OsB5 (#191) by r²SCAN → formation energy from the elements 1.3 eV per atom